Calculated properties

r²SCAN+U predicts that brownmillerite La$_{2}$Co$_{2}$O$_{5}$ has a distance to the convex hull of 24 meV per atom and a density of 6.34 g/cc.
r²SCAN+rVV10, from the optical spectrum predicts that Mg$_{4}$Pd$_{3}$CuGeSb$_{3}$ [R3m, no. 160] has a free-carrier plasma energy of 4.83 eV.
r²SCAN+SOC gives FeCoRhZn [F$\bar{4}$3m, no. 216] a spin magnetisation of 1.13 T.
r²SCAN+rVV10 predicts that C$_{2}$H$_{3}$N$_{3}$O$_{5}$SZn$_{2}$ [Pnma, no. 62] has a compression modulus of 56 GPa.
r²SCAN+rVV10 predicts that NaGaBr3 [P21/m] has an E$_{form}$ of -1.26 eV atom⁻¹.
r²SCAN+U gives TlAcMn$_{2}$O$_{6}$ [Imm2, no. 44] a V$_{zz}$(Ac) of -20.7 ×10²¹ V/m² and an asymmetry parameter η of the Ac EFG tensor of 0.46.
r2SCAN gives Ti$_{2}$TaRu$_{3}$ [P4/mmm, no. 123] a compression modulus of 242 GPa.
r2SCAN predicts that Ti8Ru3Pd [P4/mmm] (remark: metallic, and in good metals electrons carry most of the heat) has a K/μ of 2.04, a longitudinal speed of sound of 6.24 km/s, a v$_{t}$ of 3.40 km/s, a Debye sound velocity v$_{D}$ of 3.79 km/s, a Debye temperature T$_{D}$ of 455 K and a κ$_{min}$ of 1.2 W m-1 K-1.
HSE06 predicts that Sr$_{2}$YRuO$_{6}$ [C2/m, no. 12] has a computed band gap E$_{g}$ of 2.13 eV.
r2SCAN predicts that AgSnSe$_{2}$ [R$\bar{3}$m, no. 166] has a shortest Ag–Se bond length of 2.82 Å and a shortest Sn–Se bond length of 2.87 Å.
r2SCAN gives CsCl-type RhIn [Pm-3m] (+1.6% biaxial strain in the (110) plane, other dimensions held) a wavenumber of the lowest-lying optical phonon at the Brillouin zone centre (negative if imaginary) of 152.5 1/cm.
r²SCAN+rVV10 predicts that C$_{7}$H$_{8}$S [P2$_{1}$/c, no. 14] has a single-crystal elastic constant C46 of -0.3 GPa.